Crystal, Space group, Theory, Remark, Result
KAm2Cl8 (potassium americium chloride), P-1, r2SCAN+rVV10, -, E above hull 51 meV/atom; cohesive energy 3.67 eV atom⁻¹; D(E_F) 0.21 per eV per atom; unenhanced Sommerfeld coefficient γ 5.5 mJ/(mol K²); crystallographic density D_x 4.16 g/cm3; formation enthalpy with spin-orbit coupling -2.196 eV atom⁻¹
Ti-Fe-Co compound Ti2FeCo, Fm-3m, DFT (r2SCAN), -, E above hull 0.0 meV/atom; cohesive energy 5.01 eV atom⁻¹; D(E_F) 0.44 per eV per atom; unenhanced Sommerfeld coefficient γ 4.20 mJ/(mol K²); crystallographic density D_x 6.60 g/cm3
Ti-V-Zn compound Ti2V2Zn, I4/mmm, DFT (r2SCAN), -, E above hull 13 meV/atom; cohesive energy 4.14 eV atom⁻¹; D(E_F) 1.05 per eV per atom; unenhanced Sommerfeld coefficient γ 12.30 mJ/(mol K²); crystallographic density D_x 5.78 g/cm3
Ti-Ga-Al compound TiGa2Al, I4/mmm, DFT (r2SCAN), -, E above hull 48 meV/atom; cohesive energy 3.88 eV atom⁻¹; D(E_F) 0.36 per eV per atom; unenhanced Sommerfeld coefficient γ 3.40 mJ/(mol K²); crystallographic density D_x 5.81 g/cm3
Sr-Ag-In compound Sr2AgIn3, Cm, DFT (r2SCAN), -, E above hull 9 meV/atom; cohesive energy 2.81 eV atom⁻¹; D(E_F) 0.50 per eV per atom; unenhanced Sommerfeld coefficient γ 7.08 mJ/(mol K²); crystallographic density D_x 6.06 g/cm3
ScMgRhZn, F-43m, DFT (r2SCAN), -, E above hull 89 meV/atom; cohesive energy 3.69 eV atom⁻¹; D(E_F) 0.53 per eV per atom; unenhanced Sommerfeld coefficient γ 5.04 mJ/(mol K²); crystallographic density D_x 5.96 g/cm3
K2PaTiTe4 (potassium protactinium titanium telluride), P2/m, r2SCAN+rVV10, -, E above hull 37 meV/atom; cohesive energy 4.08 eV atom⁻¹; D(E_F) 0.03 per eV per atom; unenhanced Sommerfeld coefficient γ 0.56 mJ/(mol K²); crystallographic density D_x 5.47 g/cm3; formation enthalpy with spin-orbit coupling -1.123 eV atom⁻¹
TbSb2 (terbium antimonide), Cmce, r2SCAN+rVV10, 4f levels left out, E above hull 28 meV/atom; D(E_F) 0.25 per eV per atom; unenhanced Sommerfeld coefficient γ 1.74 mJ/(mol K²); crystallographic density D_x 8.10 g/cm3; formation enthalpy with spin-orbit coupling -0.914 eV atom⁻¹
Au-Zn-Sn compound Au5Zn4Sn, P4/mmm, DFT (r2SCAN), -, E above hull 67 meV/atom; cohesive energy 2.77 eV atom⁻¹; D(E_F) 0.26 per eV per atom; unenhanced Sommerfeld coefficient γ 6.0 mJ/(mol K²); crystallographic density D_x 13.45 g/cm3; formation enthalpy with spin-orbit coupling -0.146 eV atom⁻¹
Ca-Ni-Cu-Zn compound CaNiCuZn, R3m, DFT (r2SCAN), -, E above hull 32 meV/atom; cohesive energy 3.21 eV atom⁻¹; D(E_F) 0.48 per eV per atom; unenhanced Sommerfeld coefficient γ 4.48 mJ/(mol K²); crystallographic density D_x 5.19 g/cm3
MnAlTe4 (manganese aluminum telluride), P2/m, r2SCAN+rVV10, -, E above hull 74 meV/atom; cohesive energy 3.22 eV atom⁻¹; D(E_F) 0.44 per eV per atom; unenhanced Sommerfeld coefficient γ 6.24 mJ/(mol K²); crystallographic density D_x 6.12 g/cm3; formation enthalpy with spin-orbit coupling -0.357 eV atom⁻¹
Ca2ScPt4Ge3 (calcium scandium platinum germanide), P-4m2, DFT (r2SCAN), -, E above hull 58 meV/atom; cohesive energy 5.21 eV atom⁻¹; D(E_F) 0.56 per eV per atom; unenhanced Sommerfeld coefficient γ 13.3 mJ/(mol K²); crystallographic density D_x 9.74 g/cm3; formation enthalpy with spin-orbit coupling -0.941 eV atom⁻¹
MnFeGe, Pnma, DFT (r2SCAN), -, E above hull 75 meV/atom; cohesive energy 4.01 eV atom⁻¹; D(E_F) 0.48 per eV per atom; unenhanced Sommerfeld coefficient γ 3.42 mJ/(mol K²); crystallographic density D_x 7.85 g/cm3
Pu2Os3Si (plutonium osmium silicide), R-3m, DFT (r2SCAN), -, E above hull 46 meV/atom; cohesive energy 6.26 eV atom⁻¹; D(E_F) 1.51 per eV per atom; unenhanced Sommerfeld coefficient γ 21.36 mJ/(mol K²); crystallographic density D_x 17.23 g/cm3; formation enthalpy with spin-orbit coupling -0.407 eV atom⁻¹
Rb3Ce3CrSe8 (rubidium cerium chromium selenide), R-3m, r2SCAN+rVV10, -, E above hull 72 meV/atom; cohesive energy 4.42 eV atom⁻¹; D(E_F) 0.93 per eV per atom; unenhanced Sommerfeld coefficient γ 32.7 mJ/(mol K²); crystallographic density D_x 4.64 g/cm3
Ti-Pd-Zn compound Ti3Pd12Zn, P4/mmm, DFT (r2SCAN), -, E above hull 0.0 meV/atom; cohesive energy 4.65 eV atom⁻¹; D(E_F) 0.44 per eV per atom; unenhanced Sommerfeld coefficient γ 16.6 mJ/(mol K²); crystallographic density D_x 10.48 g/cm3